First-principles data

According to r2SCAN meta-GGA, Cl4 Gd1 La3 O4 (Pmm2) has a Neel temperature of 0.51 K, a mean field temperature of 1.9 K, a Curie Weiss temperature of -1.6 K, a magnon bandwidth of 0.15 meV and a fastest magnon speed of 0.080 km/s. According to r2SCAN+rVV10, Cl6 Mg1 U1 (C2/m) has an electron mass (at 6° from a) of 6.2 m_e and an electron mass (at 6° from the normal to the ab plane) of 24 m_e. At the r2SCAN meta-GGA level, YRhSn3 (I4mm) shows a nearest neighbours (Rh–Sn) of 2.50 Å and a nearest neighbours (Y–Sn) of 3.38 Å. According to r2SCAN+rVV10, Br2 Cs2 Ge1 I2 (I4/mmm) has an energy above hull of 54 meV/atom, a cohesive energy of 2.92 eV/atom, a density of 4.13 g/cm³ and a formation energy with spin-orbit coupling of -1.270 eV/atom.